Task: estimate the optB86b-vdW result for CsSc(SeO3)2 (Pnma, No. 62).
Answer: unit-cell volume (40 atoms) 680.4 Å³ and volume per atom 17.01 Å³

Task: estimate the DFT-HSE06 result for wolframite-type GaTaO4 (P2/c).
Answer: unit-cell volume 127.1 Å³ and number of formula units Z 2

Task: estimate the DFT (LDA) result for stannite Ag2CdSnS4.
Answer: cell volume (Z = 2) 371.0 Å³

Task: estimate the DFT-r2SCAN result for Ga3GeAs3 (R3).
Answer: unit cell volume (hexagonal axes, 42 atoms) 960.1 Å³

Task: estimate the DFT-PBE result for Zn2STe (R3m).
Answer: unit cell volume (hexagonal axes, 12 atoms) 295.0 Å³

Q: What does DFT-PBE give for Sn2SSe (P4/mmm, No. 123)?
A: The cell volume V is 105.5 Å³, the number of atoms in the cell is 4 and the volume per atom is 26.38 Å³.

Q: What does DFT-r2SCAN give for GeAt4O12 (P-1, No. 2)?
A: The unit cell volume is 247.5 Å³, the number of atoms in the cell is 17 and the volume per atom is 14.56 Å³.

Task: estimate the r²SCAN+rVV10 result for Rb15Ag8Tb8CuCl48 (R3m, No. 160).
Answer: unit cell volume (hexagonal axes, 240 atoms) 7111 Å³

Q: What does DFT-HSE06 give for CdBeSe2 (I-42d)?
A: The cell volume (16 atoms) is 354.4 Å³.

Task: estimate the r²SCAN+rVV10 result for BaAg2Te2 (Pnma, No. 62).
Answer: cell volume (20 atoms) 593.6 Å³ and volume per atom 29.68 Å³

Q: What does r²SCAN+D3(BJ)-ATM give for RbHgInBr6 (P312, No. 149)?
A: The cell volume is 326.5 Å³ and the number of formula units Z is 1.

Task: estimate the DFT-r2SCAN result for γ-CaP2O6 (Cc).
Answer: unit-cell volume (72 atoms) 943.9 Å³